First-principles data

Crystal, Space group, System, Theory, Remark, Surface energy [J/m2]
gamma-dicalcium silicate(100) surface, "Pnma, No. 62", -, r²SCAN, -, 1.08
Y4Pt9Al24(010) surface, "Amm2, No. 38", -, r²SCAN, -, 1.62
ScZr5Zn4(110) surface, "P4/mmm, No. 123", slab thickness = 9.2 Å, PBEsol, -, 1.69
Cr3B2, P4/mbm, "(201) surface, ending in B over Cr", r²SCAN, -, 2.97
MgVO2(10-110) surface, "R-3m, No. 166", terminated by O over MgV, r2SCAN+U, -, 2.07
BaGa2B2O7, Cmcm, (100) surface, r²SCAN, -, 1.06
Tl2Sb2O(AsO4)2(012) surface, "P2_1/c, No. 14", -, r²SCAN, -, 0.19
TiV2(10-10) surface, "P6_3/mmc, No. 194", slab thickness = 4.3 Å, r2SCAN+D3(BJ), -, 2.64
YPaOs, Pnma, (101) surface, r²SCAN, -, 1.37
Sc2ZrNiAu2Al3(010) surface, "Amm2, No. 38", slab thickness = 6.2 Å, r2SCAN+rVV10, -, 1.94
Bi2TiO5(010) surface, "Cmc2_1, No. 36", -, r²SCAN, -, 0.67
Cs12P4O3Se5S8(1-11) surface, "P1, No. 1", -, r²SCAN, -, 0.17
Fe6Si(10-17) surface, "R-3m, No. 166", terminated by Fe6Si over Fe6Si, r²SCAN, -, 2.34
ordered AgInTe0.5Se1.5(11-1) surface, "C2, No. 5", -, r2SCAN+rVV10, -, 0.43
EuSc22HfTe12Se24(010) surface, "Pmm2, No. 25", -, r2SCAN+rVV10, -, 0.50
Nb5Te4(100) surface, "I4/m, No. 87", -, r²SCAN, perhaps lowered by a distortion, 0.36